{"formula": "fluorite-type Sn₂Pt", "sg": "No. 225", "xc": "PET-MAD-S 1.6 (machine-learned potential)", "cell volume (Z = 4) [Å³]": 272.0, "volume per atom [Å³]": 22.67}
{"formula": "cubic ScN", "xc": "DFT (r2SCAN)", "cell volume (8 atoms) [Å³]": 91.09}
{"formula": "MgHgIrCu3", "sg": "R3m", "xc": "DFT (LDA)", "cell volume (hexagonal axes, 18 atoms) [Å³]": 256.1}
{"formula": "Rh4AuMg3", "sg": "P4/mmm", "xc": "BEEF-vdW", "cell volume [Å³]": 125.9, "number of atoms in the cell": 8}
{"formula": "Tc₃CO", "sg": "No. 164", "xc": "DFT (PBEsol)", "cell volume (Z = 2) [Å³]": 117.5}
{"formula": "GdOHS", "sg": "No. 186", "xc": "r2SCAN+rVV10", "cell volume [Å³]": 122.6, "number of atoms in the cell": 8}
{"formula": "AuCu3-type Al₃U", "xc": "DFT (r2SCAN)", "cell volume [Å³]": 78.41, "number of formula units Z": 1}
{"formula": "Ni₃PdGe₂", "sg": "No. 156", "xc": "DFT (PBEsol)", "cell volume (12 atoms) [Å³]": 149.4}